First-principles data

According to r2SCAN+rVV10, AgMn<sub>2</sub>GeTe<sub>4</sub> in No. 121 (temperature: 300 K) has a frequency below which phonons contribute 50% of κ<sub>L</sub> in 100 nm grains of 35 cm^-1 and a frequency below which phonons contribute 90% of κ<sub>L</sub> in 100 nm grains of 91 cm^-1.